At the r2SCAN shifted to the HSE06 gap level, orthorhombic CuInSnS₄ (space group Imma) shows a refractive index at 589 nm (along a) of 3.06, a refractive index at 589 nm (along b) of 3.10 and a refractive index at 589 nm (along c) of 3.08.